TeO3 (Pnna), electrons
functional: r2SCAN + SOC
highest power factor over relaxation time (300 K): 2.7 ×10¹⁰ W/(m K² s)
highest power factor over relaxation time (600 K): 7.4 ×10¹⁰ W/(m K² s)
highest power factor over relaxation time (900 K): 13 ×10¹⁰ W/(m K² s)

FeCo6Zn (P-6m2)
functional: r2SCAN
permittivity at 633 nm (ε1): -5.9
permittivity at 633 nm (ε2): 26

In2TeS (Pmn21), -1% uniaxial strain parallel to [001]
functional: r2SCAN
volume: 30.2 Å³ per atom

Tc5Si3 (I4/mcm), (110) facet
functional: PBEsol
surface energy: 2.49 J/m²

YAlO3 (001)/NiSi2 (110)
functional: r2SCAN+rVV10
remark: this method missed its lab check
static permittivity of the film along the normal: 17.4

Tl3AsSe3 (R3m), (11-20) facet, 4.9 Å thin film
functional: PBEsol
surface ionization energy: 4.53 eV

Na3Ca3ReO8 (R-3m)
functional: r2SCAN
field gradient Vzz (Na): 1.16 ×10²¹ V/m²
field gradient's asymmetry (Na): 0.69
quadrupole coupling size (Na): 2.92 MHz
highest NQR line (Na): 1.57 MHz
field gradient Vzz (Ca): -6.46 ×10²¹ V/m²
field gradient's asymmetry (Ca): 0.78

A15 Nb3Pt (Pm-3n)
functional: r2SCAN
states at the Fermi level per eV per atom of its element (Nb 4d): 1.45
states at the Fermi level per eV per atom of its element (Pt 5d): 0.73

CoIrSb2 (P-3m1)
functional: r2SCAN
elastic constant (C11): 183 GPa
elastic constant (C12): 74.9 GPa
elastic constant (C13): 78.7 GPa
elastic constant (C33): 263 GPa
elastic constant (C44): 88.1 GPa
elastic constant (C14): 12.1 GPa

BiInTe (Pnma), temp. 300 K
functional: r2SCAN+rVV10
cubic forces at classical thermal displacements percent of harmonic: 20
four phonon percent of heat carrying phonons scattering: 11
tunnelling percent of conductivity: 2

K2TlSbTe3 (P213)
functional: PBEsol
density: 5.18 g/cm³
energy above competing phases: 13 meV/atom

Cs3AuO (P63/mmc)
functional: HSE06
theoretical band gap: 2.44 eV

Na6GaP3 (P-1)
functional: r2SCAN
elastic constant (C11): 57.6 GPa
elastic constant (C12): 19.0 GPa
elastic constant (C13): 10.6 GPa
elastic constant (C22): 65.5 GPa
elastic constant (C23): 11.9 GPa
elastic constant (C33): 52.2 GPa

monoclinic WO3 (P21/c), Y substituting for W (site 2 of 2), 1 in 8
functional: HSE06
remark: doubtful: the cell isn't fully relaxed
theoretical widest gap near the Fermi level: 2.017 eV
theoretical gap between filled and empty levels: 2.017 eV
net spin moment of the cell: 3 μB
largest spin moment on one atom: 0.789 μB
experimental value: undoped WO3 (P21/c): band gap 2.7 eV (indirect)

TlCuZrTeS2 (Cmcm)
functional: r2SCAN+rVV10
theoretical band gap with spin-orbit coupling: 0.00 eV

Ga3AlN4 (P-43m)
functional: r2SCAN
highest mode slope: 4.2 cm-1/GPa
highest mode Gruneisen parameter: 1.18
least Gruneisen parameter of modes from 50 cm-1: 0.17
bulk modulus: 200 GPa